Compound & Space group & Theory & Result \\
\hline
tetragonal Li$_{8}$Sn & I4/mmm & mBEEF & unit cell volume (Z = 2) 324.2 Å³; volume per atom 18.01 Å³ \\
orthorhombic MgIn$_{2}$Se$_{4}$ & Imma & HSE06+D3 & unit cell volume 688.8 Å³; number of atoms in the cell 28 \\
Ti2Ta2SeS & Imma & r2SCAN+D3(BJ) & unit cell volume (24 atoms) 420.0 Å³ \\
monoclinic Cd$_{5}$HgS$_{3}$Te$_{3}$ & Pm & Stillinger-Weber (force field) & unit cell volume 349.2 Å³; number of atoms in the cell 12; volume per atom 29.10 Å³ \\